Calculated properties

DFT (r2SCAN) gives ZrSnO4 [P2/c] a Fröhlich coupling constant for electrons of 2.25, a binding energy of the large electron polaron of 178.6 meV, a large-polaron mass m_pol (electrons) of 1.423 mₑ, a Fröhlich αh of 3.79 and an Eb of the large hole polaron of 307.8 meV.
DFT (r2SCAN) predicts that NaZn2GaSe4 [I-42m, No. 121] has a Fröhlich coupling constant for electrons of 0.53, a binding energy of the large electron polaron of 15.5 meV, a large-polaron mass m_pol (electrons) of 0.173 mₑ, a Fröhlich αh of 1.04, an Eb of the large hole polaron of 30.6 meV and a ⟨ħω_LO⟩ of 29 meV.